PET-OMAD-S (machine-learned potential) predicts that Zn3CdTeSe2S (Cm) has a unit cell volume (16 atoms) of 388.1 Å³. r²SCAN predicts that intermetallic La3Os (R-3c, #167) has a cell volume V (hexagonal axes) of 853.2 Å³ and a number of formula units Z of 6. PBE gives wurtzite SiGe a cell volume of 88.36 Å³ and a number of formula units Z of 2. MACE-MPA-0 (machine-learned potential) predicts that barium bismuth tantalum oxide (Ba2BiTaO6) (C2/m, #12) has a unit cell volume of 326.3 Å³ and a number of atoms in the cell of 20. GFN1-xTB (tight binding) predicts that ZrSi3CGe3 (P3m1, #156) has a unit-cell volume of 167.2 Å³ and a number of atoms in the cell of 8. r²SCAN gives lanthanum rhodium germanide (LaRh3Ge2) (P6/mmm, #191) a unit cell volume (Z = 1) of 105.0 Å³. r²SCAN gives niobium cobalt boride (NbCoB) (Pnma, #62) a cell volume V (Z = 4) of 130.2 Å³. HSE06+D3 predicts that fcc Ar (Fm-3m) has a unit cell volume (4 atoms) of 174.5 Å³.